ScAgS2 (space group P3m1) by PBEsol → static k value 18
KRbAl2S4 (space group Pm) by LDA → ΔH_f -1.4 eV per atom
CaYPS (space group R3m) by PBEsol → directionally averaged hole effective mass (harmonic mean) 0.398 m₀
Bi2CdIrO8 (space group Cmmm) by r²SCAN → Fermi-level density of states g(E_F) in the presence of SOC 0.10 per eV per atom
Y2Co3Al (space group P63/mmc) by r²SCAN → ΔH_f -0.2 eV per atom
SrZn3Ag2 (space group P6/mmm), cell parameters taken from SrAu3Ag2 by OFR2 → mean density of states in a window of roughly ±0.2 eV centred on E_F 0.470 states/eV per atom
KReF6 (space group R-3m) by HSE06 → computed bandgap 1.8 eV
Zr4BS3 (space group Cmmm) by r²SCAN → ΔH_f -1.6 eV per atom
Ag2MgInF7 (space group Imma), holes by r2SCAN with spin–orbit coupling (remark: The holes are so heavy that they may hop rather than move in bands, which the calculation assumes) → maximum S²σ/τ at room temperature 3.3 ×10¹⁰ W/(m K² s), maximum S²σ/τ at 600 K 3.1 ×10¹⁰ W/(m K² s), maximum S²σ/τ at 900 K 3.2 ×10¹⁰ W/(m K² s)
LiLaSe2 (space group R-3m) by PBEsol → minimum optical phonon frequency ω_min at the Γ point (imaginary modes negative) 122.2 cm⁻¹
Sr3Cu2Sn7 (space group Cmmm) by r²SCAN → modulus of rigidity 26.8 GPa, Young's modulus 68.3 GPa, ν 0.28, calculated density 6.36 g cm⁻³, bulk modulus 50.4 GPa, universal anisotropy index A^U 0.16
BaRe2C2 (space group I4/mmm) by r²SCAN → ΔH_f 0.2 eV per atom